Simulation summary

1. rhombohedral AuNi2PtSc4 in R-3m: DFT-r2SCAN formation energy -0.77 eV/atom
2. NaAgF4 in I4/mcm: MS0 formation energy -1.78 eV/atom
3. Ag12InAl3 in P4/mmm: DFT-r2SCAN formation energy -0.02 eV/atom
4. Sc3Pb in P63/mmc: r²SCAN+rVV10 formation energy -0.36 eV/atom
5. melilite-type Ca2O7Si2Zn: PBE+D3 formation energy -2.81 eV/atom
6. tetragonal MgPd2Te in P4/mmm: DFT-r2SCAN formation energy -0.50 eV/atom
7. tetragonal Cu2GeMgSe4 in I-42m: PET-OMat-S (machine-learned potential) formation energy -0.49 eV/atom
8. CoGaSn in I4/mmm: DFT-r2SCAN formation energy 0.04 eV/atom
9. monoclinic O40Ru12Sr7 in C2/m: DFT-r2SCAN formation energy -1.61 eV/atom
10. CuCd(SeO3)2 in P21/c: r²SCAN+U formation energy -1.05 eV/atom
11. NbOBr2Cl in C2: r²SCAN+rVV10 formation energy -1.70 eV/atom
12. monoclinic BeGa2Mn9Ti6 in C2: DFT-r2SCAN formation energy -0.17 eV/atom